r2SCAN+rVV10 run on SiO2 (space group P21/c) finished: conventional cell volume = 319.1 Å³, number of formula units Z = 8
PET-OMat-S (machine-learned potential) run on tetragonal Au2NiSn (space group P4/nmm) finished: conventional cell volume = 137.7 Å³, number of formula units Z = 2